Computed values

Hg2ZnSeTe2 [P3m1] by Stillinger-Weber (force field) => unit cell volume 177.7 Å³, number of formula units Z 1
BaRhPdSb2 [P4/nmm] by r²SCAN => unit cell volume 237.8 Å³, number of atoms in the cell 10
ScCr2F7 [C2/m, #12] by r2SCAN+U => unit cell volume 585.6 Å³, number of formula units Z 4, volume per atom 14.64 Å³
FeCoPd4 [P21/m, #11] by PET-OMat-S (machine-learned potential) => unit cell volume 170.3 Å³, number of formula units Z 2
PbBi4S7 [C2/m, #12] by r²SCAN => unit cell volume 643.2 Å³, number of formula units Z 2
RbBiO2 [R-3m] by MACE-MPA-0 (machine-learned potential) => unit cell volume (hexagonal axes) 231.6 Å³, number of formula units Z 3
In2S3 [C2/m, #12] by r²SCAN => unit cell volume (Z = 4) 464.6 Å³
LaH2I [P-3m1, #164] by LDA => unit cell volume 155.3 Å³, number of atoms in the cell 8
TaNb6Al [I4/mmm, #139] by r²SCAN => unit cell volume 284.2 Å³, number of formula units Z 2
Ir3Zn [Cmmm] by HSE06 => unit cell volume 111.5 Å³, number of formula units Z 2
BaAl2Si2 [I4/mmm] by r²SCAN => unit cell volume (10 atoms) 231.0 Å³, volume per atom 23.10 Å³
AuAgIn3Sn [Pmm2] by HSE06 => unit cell volume 146.6 Å³, number of atoms in the cell 6